DFT results

## ordered Zn0.75Cd0.25S0.25Se0.75 (space group R3m, no. 160)
DFT-PBEsol results
unit cell volume (hexagonal axes): 446.9 Å³
number of atoms in the cell: 24

## AgScP2S6 (space group P-31c, no. 163)
PBE+D3(BJ) results
unit cell volume: 410.6 Å³
number of atoms in the cell: 20

## zincblende GaN
DFT-PBEsol results
cell volume: 90.91 Å³
number of formula units Z: 4

## Ba2N2F (space group C2/c)
PET-MAD-S 1.6 (machine-learned potential) results
cell volume: 427.3 Å³
number of atoms in the cell: 20
volume per atom: 21.36 Å³

## fluorite-type Al2Pt (space group Fm-3m, no. 225)
DFT (LDA) results
conventional cell volume (Z = 4): 201.1 Å³

## AgSbCl4 (space group C2/m)
rVV10 results
volume of the unit cell (12 atoms): 325.3 Å³

## MgAs2 (space group I4_122, no. 98)
DFT (r2SCAN) results
unit-cell volume: 290.4 Å³
number of formula units Z: 4

## TiZrHfMg3N6 (space group C2, no. 5)
DFT-PBEsol results
cell volume (Z = 2): 257.3 Å³